First-principles data

When Lu3(SeO3)4F (space group P63) is calculated with r2SCAN, the shear modulus is 28.3 GPa, the elastic modulus is 71.8 GPa, the Poisson ratio is 0.27, the density is 5.82 g/cm^3, the bulk modulus under hydrostatic loading is 51.7 GPa and the universal anisotropy factor AU is 0.33.
We ran PBEsol on TiNbCu3Al3 (space group P4mm) and found that its bulk modulus B0 is 132 GPa.